Zr7W2Ge2C8 [P63/mmc, no. 194]
functional: DFT-LDA
volume of the unit cell (38 atoms): 493.6 Å³
volume per atom: 12.99 Å³

NiAl [Pmmn, no. 59]
functional: DFT-LDA
volume of the unit cell (Z = 2): 46.72 Å³

Cd4SeSTe2 [I-4]
functional: GGA-PBEsol
volume of the unit cell: 482.6 Å³
number of formula units Z: 2

CsNpVO6 [Imma, no. 74]
functional: r²SCAN
volume of the unit cell: 567.4 Å³
number of atoms in the cell: 36
volume per atom: 15.76 Å³

Li8SeO3 [Pm-3m]
functional: PET-OMAD-S+D3(BJ) (machine-learned potential)
volume of the unit cell: 116.0 Å³
number of atoms in the cell: 12

Hf3ZrN2 [Amm2, no. 38]
functional: SevenNet-l3i5 (machine-learned potential)
volume of the unit cell: 189.1 Å³
number of formula units Z: 2

BaHf3O6 [R32, no. 155]
functional: SevenNet-l3i5 (machine-learned potential)
remark: doubtful: it relaxed to a cell whose proportions differ from the given one's by over 8%
volume of the unit cell (hexagonal axes, 30 atoms): 417.1 Å³

Nb2N [P42/mnm]
functional: r²SCAN
volume of the unit cell: 82.08 Å³
number of atoms in the cell: 6

CsCl-type RuAl
functional: GGA-PBEsol
volume of the unit cell: 26.36 Å³
number of atoms in the cell: 2

ScZr2Cu3Al3 [Amm2, no. 38]
functional: PET-MAD-S 1.6 (machine-learned potential)
volume of the unit cell: 297.1 Å³
number of formula units Z: 2

ZnHf2Zr3Ta2O16 [P-1, no. 2]
functional: r²SCAN
volume of the unit cell (Z = 2): 522.2 Å³
volume per atom: 10.88 Å³

LaGaSi [Pmmm]
functional: GGA-PBEsol
volume of the unit cell: 130.3 Å³
number of formula units Z: 2